When Cd4Se3S in Pmn21 is calculated with r2SCAN meta-GGA, the modulus of elasticity in shear is 15 GPa and the Young's modulus (Y) is 42 GPa.
We ran r2SCAN meta-GGA on the niobium cobalt silicide Nb$_{2}$CoSi$_{2}$ in C2/m and found that its modulus of elasticity in shear is 122 GPa, its Young's modulus (Y) is 307 GPa, its Poisson's coefficient ν is 0.26, its crystallographic density D$_{x}$ is 7.06 g cm⁻³, its B is 210 GPa and its universal anisotropy index (5G_V/G$_{R}$ + K$_{V}$/K$_{R}$ − 6) is 0.24.
When intermetallic CrBe$_{12}$ in I4/mmm is calculated with r2SCAN meta-GGA, the modulus of elasticity in shear is 149 GPa, the Young's modulus (Y) is 316 GPa, the Poisson's coefficient ν is 0.06, the crystallographic density D$_{x}$ is 2.47 g cm⁻³, the B is 120 GPa and the universal anisotropy index (5G_V/G$_{R}$ + K$_{V}$/K$_{R}$ − 6) is 0.07. Measurements on CrBe12 (I4/mmm) find a density of 2.43 g/cm³ (298 K).
When CaSnN₂ in R3̄m is calculated with r2SCAN meta-GGA, the modulus of elasticity in shear is 103 GPa, the Young's modulus (Y) is 255 GPa, the Poisson's coefficient ν is 0.23, the crystallographic density D$_{x}$ is 5.94 g cm⁻³, the B is 158 GPa and the universal anisotropy index (5G_V/G$_{R}$ + K$_{V}$/K$_{R}$ − 6) is 0.20.
We ran r2SCAN meta-GGA on intermetallic CaPt$_{4}$Ag in F$\bar{4}$3m and found that its modulus of elasticity in shear is 69.5 GPa, its Young's modulus (Y) is 183 GPa, its Poisson's coefficient ν is 0.32, its crystallographic density D$_{x}$ is 14.4 g cm⁻³, its B is 165 GPa and its universal anisotropy index (5G_V/G$_{R}$ + K$_{V}$/K$_{R}$ − 6) is 0.25.
We ran r2SCAN meta-GGA on intermetallic Mg$_{3}$Ga in Pm$\bar{3}$m and found that its modulus of elasticity in shear is 26 GPa and its Young's modulus (Y) is 66 GPa.
When Th3P2N2 in R-3m is calculated with r2SCAN meta-GGA, the modulus of elasticity in shear is 54 GPa and the Young's modulus (Y) is 139 GPa.
When Y3Co4Ga2 in C2/m is calculated with r2SCAN meta-GGA, the modulus of elasticity in shear is 32.8 GPa, the Young's modulus (Y) is 88.0 GPa, the Poisson's coefficient ν is 0.34, the crystallographic density D$_{x}$ is 6.48 g cm⁻³, the B is 90.3 GPa and the universal anisotropy index (5G_V/G$_{R}$ + K$_{V}$/K$_{R}$ − 6) is 2.8.
We ran r2SCAN meta-GGA on Nb2N3 in Immm and found that its modulus of elasticity in shear is 109.9 GPa and its Young's modulus (Y) is 289 GPa.
We ran r2SCAN meta-GGA on GdCrOSe2 in C2/m and found that its modulus of elasticity in shear is 55.1 GPa, its Young's modulus (Y) is 140 GPa, its Poisson's coefficient ν is 0.27, its crystallographic density D$_{x}$ is 7.11 g cm⁻³, its B is 100 GPa and its universal anisotropy index (5G_V/G$_{R}$ + K$_{V}$/K$_{R}$ − 6) is 0.23.
When MgCaGe$_{2}$O$_{6}$ in C2/c is calculated with r2SCAN meta-GGA, the modulus of elasticity in shear is 58.6 GPa, the Young's modulus (Y) is 148 GPa, the Poisson's coefficient ν is 0.27, the crystallographic density D$_{x}$ is 4.28 g cm⁻³, the B is 103 GPa and the universal anisotropy index (5G_V/G$_{R}$ + K$_{V}$/K$_{R}$ − 6) is 0.36.
We ran r2SCAN meta-GGA on the rhodium aluminum silicide Rh$_{6}$Al$_{5}$Si in Immm and found that its modulus of elasticity in shear is 90.4 GPa, its Young's modulus (Y) is 238 GPa, its Poisson's coefficient ν is 0.32, its crystallographic density D$_{x}$ is 8.23 g cm⁻³, its B is 218 GPa and its universal anisotropy index (5G_V/G$_{R}$ + K$_{V}$/K$_{R}$ − 6) is 1.5.